Calculated properties

crystal & symmetry & functional & remark & result \\
\hline
Hf3TiPt4 & No. 229 & r2SCAN & the magnetic order is undecided & magnetic moment per formula unit 0.00 μB \\
SrCrSb & No. 129 & r2SCAN+rVV10 & - & total magnetic moment 0.00 μB per formula unit \\
2H-AuAlO2 & No. 194 & r2SCAN+rVV10 & - & magnetic moment 0.00 μB per formula unit \\
NaGdPdO3 & No. 12 & r2SCAN & - & magnetic moment 0.00 μB/formula unit \\
MoFe2Co2 & No. 2 & PBEsol & another spin order may be lower & magnetic moment 6.99 μB per formula unit \\
UWB4 & No. 65 & AM05+SOC & doubtful & net magnetisation per formula unit 0.08 μ_B \\
gallium(III) arsenate (GaAsO4) & No. 14 & r2SCAN & - & magnetic moment 0.00 μB/formula unit \\
ZnNiFeGaO5 & No. 156 & HSE06 & - & magnetic moment 0.00 μB/formula unit \\
FeCr5S8 & No. 12 & r2SCAN & - & net magnetic moment 12.00 μB per formula unit \\
Pb(OH)Cl & Pnma & r2SCAN+rVV10 & - & net magnetic moment 0.00 μB/formula unit \\
rock-salt lanthanum monophosphide & No. 225 & r2SCAN & - & total magnetic moment 0.00 μB/formula unit \\
Cs2PdHgH6 & No. 139 & r2SCAN & - & net moment per formula unit 0.00 μB \\
copper(I) tetrathiophosphate (Cu3PS4) & No. 121 & r2SCAN & - & magnetic moment 0.00 μB per formula unit \\
PbGaO(BO3) & Pnma & r2SCAN+rVV10 & - & net magnetic moment 0.00 μB per formula unit \\
rubidium auride oxide (Rb3AuO) & No. 194 & r2SCAN+rVV10 & - & total spin moment per formula unit 0.00 μB \\
La2CeTh4O13 & P1 & r2SCAN & - & net magnetic moment 0.00 μB per formula unit \\
Be3Al9C3N7 & No. 160 & r2SCAN+rVV10 & - & net moment 0.00 μB/formula unit \\
Mg2EuAs2 & No. 164 & PBEsol & - & magnetic moment per formula unit 7.00 μB \\
anatase titanium(IV) oxide & - & r2SCAN & - & total magnetic moment per formula unit 0.00 μB \\
RhNb2O6 & No. 136 & r2SCAN & - & magnetic moment 0.00 μB per formula unit \\
spinel Y2MgS4 & - & HSEsol & - & total spin moment 0.00 μB/formula unit \\
PbHg7Zn24Se32 & Cm & HSEsol & - & total magnetic moment 0.00 μB/formula unit \\
trisodium niobate (Na3NbO4) & No. 13 & r2SCAN & - & total spin moment 0.00 μB/formula unit \\
CeYb3S6 & No. 11 & r2SCAN+rVV10 & - & magnetic moment 1.99 μB/formula unit \\